## L21 SnNi$_2$Sc
r2SCAN meta-GGA results
unit-cell volume (16 atoms): 240.3 Å³
volume per atom: 15.02 Å³